Simulation summary

revTPSS predicts that Na2BaP2 in I4/mmm has a unit cell volume (Z = 2) of 248.1 Å³ and a volume per atom of 24.81 Å³.

EAM (force field) predicts that Ti7Co in Pm-3 has a conventional cell volume (Z = 1) of 138.0 Å³.

MACE-MPA-0 (machine-learned potential) predicts that Mg3Tl4Al2 in C2/m has a volume of the unit cell of 447.3 Å³, a number of atoms in the cell of 18 and a volume per atom of 24.85 Å³.

PET-OMat-S (machine-learned potential) gives rhombohedral Cd4S2SeTe in R3m, rhombohedral a cell volume (hexagonal axes) of 707.3 Å³, a number of formula units Z of 3 and a volume per atom of 29.47 Å³.

PET-OMAD-S (machine-learned potential) gives tetragonal ZrTiS4 in P-4m2, tetragonal a conventional cell volume of 112.7 Å³ and a number of formula units Z of 1.

HISS+SOC gives LuCuGa in P63/mmc a unit cell volume (Z = 2) of 109.7 Å³ and a volume per atom of 18.28 Å³.

rSCAN predicts that cubic Ag2O in Pn-3m has a volume of the unit cell (Z = 2) of 107.5 Å³ and a volume per atom of 17.91 Å³.

r²SCAN gives ScTiFeCo3GaAl in R3m a cell volume (hexagonal axes) of 312.2 Å³ and a number of atoms in the cell of 24.